SrN2H4 (space group #14) by DFT-r2SCAN => average self-force constant of Sr 109 N/m, average self-force constant of N 499 N/m, average self-force constant of H 245 N/m